First-principles data

Ba4TeSe3 (R-3m) by r²SCAN+D4 => volume 38.1 Å^3/atom